Computed values

Calculations on Pd2CoCuO4 in P2/m with LDA (VWN) (remark: another spin order may be lower) yield a net magnetisation per formula unit of 0.95 μB.

Calculations on Ga3 Ir1 Pt1 in P-4c2, no. 116 with DFT-r2SCAN yield a net magnetic moment of 0.00 μB per formula unit.

With DFT-r2SCAN, we obtain for N4 Na1 Rb1 in I41/amd, no. 141 a net moment of 1.69 μB/formula unit.

Calculations on Li1 O3 W1 in C2/m, no. 12 with r²SCAN+U yield a magnetic moment of 0.00 μB/formula unit.

Calculations on Mg1 Na2 O12 Sb4 in R-3, no. 148 with DFT-r2SCAN yield a total spin moment of 0.00 μB/formula unit.

With DFT-r2SCAN, we obtain for B16 Ga1 Pt15 in Cm, no. 8 a magnetic moment of 0.00 μB/formula unit.

With DFT-r2SCAN, we obtain for BaCa2Zn2 in P21/m a total spin moment of 0.00 μB/formula unit.

With DFT-r2SCAN, we obtain for Mg3 Mn2 N4 in Pmmn, no. 59 a magnetic moment per formula unit of 0.00 μB.

With r²SCAN+rVV10, we obtain for Cs2Pt in P63/mmc a magnetic moment per formula unit of 0.00 μB.

With DFT-r2SCAN, we obtain for As1 La2 Si1 in Cmcm, no. 63 a net magnetisation per formula unit of 0.00 μB.

With DFT-r2SCAN, we obtain for Ga1 O3 Ta1 in R-3, no. 148 a total spin moment of 0.00 μB per formula unit.

With DFT-r2SCAN, we obtain for NiTi2Mo7S18 in Cm a magnetic moment per formula unit of 0.00 μB.

With DFT-r2SCAN, we obtain for Ba2AgNbO6 in Fm-3m a total spin moment of 0.00 μB/formula unit.

With BEEF-vdW, we obtain for Mn1 Rh1 Se4 in P-1, no. 2 (remark: another spin order may be lower) a magnetic moment of 2.69 μB/formula unit.

With r²SCAN+rVV10, we obtain for KNa2BiF6 in Pmn21 a total magnetic moment per formula unit of 0.00 μB.

With DFT-r2SCAN, we obtain for Fe2 Mn2 Si5 V2 in Ibam, no. 72 a total magnetic moment of 0.00 μB/formula unit.

With DFT-r2SCAN, we obtain for Nb2 Ta1 Ti1 in Fm-3m, no. 225 a net moment of 1.2 μB/formula unit.

With r²SCAN+U+rVV10, we obtain for I8 Mn2 Pb1 in C2/m, no. 12 a magnetic moment per formula unit of 0.00 μB.

Calculations on half-Heusler ScNiSb with DFT-r2SCAN yield a net magnetic moment of 0.00 μB/formula unit.

Calculations on Mo7 Zr1 in P4/mmm, no. 123 with DFT-PBEsol yield a magnetic moment of 0.00 μB per formula unit.

With r²SCAN+rVV10, we obtain for Bi1 Cl4 Sb1 in P1, no. 1 a total magnetic moment of 0.00 μB per formula unit.

Calculations on HoPdSb in F-43m with DFT-PBE (remark: 4f moments left out) yield a net magnetisation per formula unit of 0.00 μB.

Calculations on Mg2 Ni7 in C2/m, no. 12 with DFT-r2SCAN yield a total spin moment of 3.1 μB/formula unit.

With DFT-PBEsol, we obtain for CaHgNi4 in F-43m a magnetic moment per formula unit of 0.21 μB.